DFT results

Formula	Space group	Theory	Linear specific heat coefficient [mJ/(mol K²)]
Lu2Au3	I4/mmm	PBEsol with the coupling to phonons	7.12
cubic Rh2AgSn	Fm-3m	PBEsol with the coupling to phonons	4.87
hexagonal Sc3CoAl3Ge2	P-62m	PBEsol with the coupling to phonons	8.06
rhombohedral Th2SnPo	R-3m	PBEsol with the coupling to phonons	9.29
Pt5AlP	P4/mmm	PBEsol with the coupling to phonons	2.55
cubic La7Lu	Fm-3m	PBEsol with the coupling to phonons	56.29
cubic Mg2TlGa	Fm-3m	PBEsol with the coupling to phonons	6.25
rhombohedral RaBaAu	R3m	PBEsol with the coupling to phonons	8.30
La4Lu	Immm	PBEsol with the coupling to phonons	41.90
Y2PI2	R-3m	PBEsol with the coupling to phonons	3.89
hexagonal YIrP	P63/mmc	PBEsol with the coupling to phonons	8.22
PbSnTa2S4	P-3m1	PBEsol with the coupling to phonons	6.42
tetragonal Pd2AgAu	I4/mmm	PBEsol with the coupling to phonons	5.15
trigonal NaBe2As2	P-3m1	PBEsol with the coupling to phonons	5.15
hexagonal BaPtAs	P-6m2	PBEsol with the coupling to phonons	8.52
tetragonal KHg2Tl2	I4/mmm	PBEsol with the coupling to phonons	16.98
Ti2TaRe	I4/mmm	PBEsol with the coupling to phonons	22.80
cubic LaLuCd2	Fm-3m	PBEsol with the coupling to phonons	24.45
cubic CaTl3	Pm-3m	PBEsol with the coupling to phonons	8.55
orthorhombic LaSn2	Cmmm	PBEsol with the coupling to phonons	5.92
tetragonal Zr2As3Se	P4mm	PBEsol with the coupling to phonons	3.97
cubic ScRuSb	F-43m	PBEsol with the coupling to phonons	21.11
tetragonal Na2BaZn	P4mm	PBEsol with the coupling to phonons	3.48
cubic LiBeGe	F-43m	PBEsol with the coupling to phonons	3.63
orthorhombic SrZnSi2	Cmcm	PBEsol with the coupling to phonons	3.89
tetragonal LaIr2B2C	I4/mmm	PBEsol with the coupling to phonons	6.99
L12 TiIr3	-	PBEsol with the coupling to phonons	9.78
trigonal Ti2Mo	P-3m1	PBEsol with the coupling to phonons	16.00
cubic PtPb2	Pa-3	PBEsol with the coupling to phonons	6.70
BaAu	Pnma	PBEsol with the coupling to phonons	4.14
ZrCu2Hg	Fm-3m	PBEsol with the coupling to phonons	4.73
cubic BaAuSi	P213	PBEsol with the coupling to phonons	3.24